Computed values

Hf2TiTe6 [C2/m]; r²SCAN+rVV10; cell volume V (18 atoms) 550.6 Å³
Zn6Pd3Ti2Zr [Imm2, #44]; r²SCAN+rVV10; conventional cell volume 356.3 Å³; number of atoms in the cell 24; volume per atom 14.85 Å³
Pt8Fe3 [C2/m, #12]; DFT (PBEsol); volume of the conventional unit cell 313.7 Å³; number of formula units Z 2
Au2K Laves phase [P63/mmc, #194]; DFT (LDA); unit-cell volume 253.9 Å³; number of atoms in the cell 12
L12 TiAl3 [Pm-3m]; DFT (PBEsol); unit cell volume 61.56 Å³; number of atoms in the cell 4; volume per atom 15.39 Å³
In4B2P3As3 [P3m1]; GAM; unit cell volume 276.2 Å³; number of formula units Z 1
ZnRb5GeBr3 [P-62m, #189]; DFT (r2SCAN); unit cell volume (Z = 3) 1467 Å³
WCrSb2Cl2 [P-6m2]; rev-vdW-DF2; unit cell volume 133.7 Å³; number of atoms in the cell 6
AlPd3 [Fm-3m, #225]; PET-OMat-S (machine-learned potential); cell volume (16 atoms) 239.5 Å³
Sc5LuN6 [P-3m1, #164]; BEEF-vdW; unit cell volume 142.8 Å³; number of formula units Z 1; volume per atom 11.90 Å³
GaNb8C4 [C2/m, #12]; DFT (r2SCAN); volume of the conventional unit cell 370.5 Å³; number of atoms in the cell 26; volume per atom 14.25 Å³
In4N3P [Cm, #8]; DFT (PBEsol); cell volume (Z = 4) 561.7 Å³
Ta3VNi2 [Fmm2]; PET-OMat-S (machine-learned potential); cell volume V (Z = 4) 360.5 Å³
GaAl(H2S)BrCl5·H2O [P21, #4]; r²SCAN+rVV10; volume of the unit cell 585.8 Å³; number of formula units Z 2
Sr3OS2 [P-3m1, #164]; DFT (PBEsol); volume of the conventional unit cell 138.6 Å³; number of formula units Z 1
Mg2SiO4 [P63mc, #186]; MACE-MPA-0 (machine-learned potential); cell volume 154.1 Å³; number of atoms in the cell 14; volume per atom 11.01 Å³